Simulation summary

| crystal | symmetry | method | direct absorption onset at α = 1 μm⁻¹ [eV] | theoretical absorption onset relative to the band gap [eV] | direct absorption onset at α = 10 μm⁻¹ [eV] | direct absorption coefficient at 589 nm [per μm] | ideal solar cell efficiency η (thickness L = 0.5 μm, direct absorption) [%] |
|---|---|---|---|---|---|---|---|
| RbAgBaBr4 | P21/m | r²SCAN+rVV10 shifted to the HSE06 gap | 4.33 | 0.26 | 5.47 | 0.00 | 0.0 |